Calculations on PbFe3Ge2 in P-6m2, hexagonal with DFT (r2SCAN) yield a cell volume (Z = 1) of 101.0 Å³.